When AlSb (Cmcm) is calculated with r2SCAN meta-GGA (remark: doubtful: it relaxed to a cell whose proportions differ from the given one's by over 8%), the volume of the unit cell (8 atoms) is 199.6 Å³. When TiSSe (No. 156) is calculated with PBE+D3(BJ), the volume of the unit cell (3 atoms) is 57.86 Å³. We ran r2SCAN meta-GGA on Mg5InGa6Al3Te20 (No. 5) and found that its volume of the unit cell is 2311 Å³ and its number of formula units Z is 2. When tetragonal AgGaS2 is calculated with HSE06 hybrid DFT, the volume of the unit cell is 347.3 Å³ and the number of atoms in the cell is 16. We ran PET-OMat-S (machine-learned potential) on Sn3N4 (P31c) and found that its volume of the unit cell (28 atoms) is 486.7 Å³ and its volume per atom is 17.38 Å³. We ran optB86b-vdW on Pb2Bi (No. 164) and found that its volume of the unit cell (3 atoms) is 92.94 Å³. We ran MACE-MPA-0 (machine-learned potential) on La3RuAl2O9 (No. 123) and found that its volume of the unit cell is 174.1 Å³, its number of atoms in the cell is 15 and its volume per atom is 11.61 Å³. When NbCo2Ni (P4/mmm) is calculated with r2SCAN-L, the volume of the unit cell is 48.05 Å³ and the number of formula units Z is 1. We ran r2SCAN meta-GGA on Ba3SrCuO5 (Cmcm) and found that its volume of the unit cell (40 atoms) is 743.6 Å³ and its volume per atom is 18.59 Å³. We ran r2SCAN meta-GGA on BeS (No. 160) and found that its volume of the unit cell (hexagonal axes, Z = 78) is 2352 Å³. When MgSc2Ga2 (No. 127) is calculated with DFT (PBEsol), the volume of the unit cell is 194.0 Å³ and the number of atoms in the cell is 10. We ran r2SCAN meta-GGA on ZnCoS2 (No. 115) and found that its volume of the unit cell is 75.32 Å³ and its number of formula units Z is 1.